DFT results

formula & symmetry & functional & result \\
\hline
rhombohedral Sn₃Ge₂C₉ & R3m & rev-vdW-DF2 & volume of the unit cell (hexagonal axes) 503.4 Å³; number of atoms in the cell 42 \\
monoclinic NaBaP₇ & P2₁/m & r²SCAN+rVV10 & volume of the unit cell 457.7 Å³; number of formula units Z 2; volume per atom 25.43 Å³ \\
Ca3ZnAl3In2 & P-62m & DFT-PBEsol & volume of the unit cell (Z = 1) 204.4 Å³ \\
MgZnTe2 & R-3m & vdW-DF-C09 & volume of the unit cell (hexagonal axes) 294.7 Å³; number of formula units Z 3 \\
SnNiF4 & C2/c & PBE+U & volume of the unit cell (Z = 8) 763.7 Å³ \\
Ba3In4 & Immm & DFT (r2SCAN) & volume of the unit cell 550.3 Å³; number of atoms in the cell 14 \\
rhombohedral MoPd & R3̄m & DFT-PBEsol & volume of the unit cell (hexagonal axes) 88.85 Å³; number of atoms in the cell 6 \\
orthorhombic TlBiF₈ & Cmmm & optB86b-vdW & volume of the unit cell 309.8 Å³; number of atoms in the cell 20; volume per atom 15.49 Å³ \\
monoclinic LaSbS₂Br₂ & P2₁/c & vdW-DF-cx & volume of the unit cell 1310 Å³; number of formula units Z 8; volume per atom 27.29 Å³ \\
L12 TaAl₃ & - & DFT (r2SCAN) & volume of the unit cell 62.61 Å³; number of formula units Z 1 \\
monoclinic Zr₂Pd₅Zn₅ & Cm & DFT-PBE & volume of the unit cell 395.3 Å³; number of formula units Z 2 \\
Be2Cd2Sn3PbAs8 & C2 & PET-OMAD-S (machine-learned potential) & volume of the unit cell 801.6 Å³; number of formula units Z 2 \\
hexagonal Sr₃Co₂MoO₉ & P6₃/mmc & PBE+U & volume of the unit cell 358.8 Å³; number of formula units Z 2; volume per atom 11.96 Å³ \\
trigonal SrAg₂Te₂ & P3̄m1 & MACE-MPA-0 (machine-learned potential) & volume of the unit cell (5 atoms) 150.1 Å³ \\
monoclinic Ge₂BiSb₃Te₅Se₃ & Cm & DFT-PBEsol & volume of the unit cell (Z = 2) 837.2 Å³; volume per atom 29.90 Å³ \\
inverse Heusler Ti2FeGa & F-43m & PET-OMat-S (machine-learned potential) & volume of the unit cell 228.0 Å³; number of atoms in the cell 16 \\